Computed values

Formula  Symmetry  Functional  ρλ along the worst axis [×10⁻¹⁶ Ω m²]
Sn2SbAs  R3m  r2SCAN+rVV10  16.2